DFT results

hcp hafnium / r2SCAN meta-GGA / ρλ figure of merit for c-axis transport 12.21 10⁻¹⁶ Ω m²